- HfNb [Imma]: r2SCAN mass density 11.22 g/cm^3, ΔE vs. competing phases 50 meV atom⁻¹, cohesive energy 6.35 eV/atom, density of states at the Fermi level 1.36 per eV per atom